First-principles data

[r2SCAN meta-GGA] hexagonal Mg₆In₂Al (P6̄2m): resistivity times mean free path along worst axis = 15.6 ×10⁻¹⁶ Ω m²
[r2SCAN meta-GGA] monoclinic SrAuZn (C2/m): resistivity times mean free path along worst axis = 26.7 ×10⁻¹⁶ Ω m²
[r2SCAN meta-GGA] TaPd7 (I4/mmm): resistivity times mean free path along worst axis = 19.2 ×10⁻¹⁶ Ω m²
[r2SCAN meta-GGA] tetragonal Ba₃Au₂Zn (P4/mmm): resistivity times mean free path along worst axis = 16.8 ×10⁻¹⁶ Ω m²